Computed values

YRhZnSi (yttrium rhodium zinc silicide) in I4/mmm by r²SCAN → conventional cell volume (16 atoms) 295.5 Å³, volume per atom 18.47 Å³
K2AgBr5 in I4mm by HSE → unit cell volume (16 atoms) 543.2 Å³